Compound	Space group	Theory	Result
Ga2GeO5	C2/c	MACE-MPA-0 (machine-learned potential)	unit cell volume 1098 Å³; number of formula units Z 12
ordered Sn₀.₁₂₅Si₀.₈₇₅	Amm2, #38	GGA-PBEsol	conventional cell volume (16 atoms) 346.1 Å³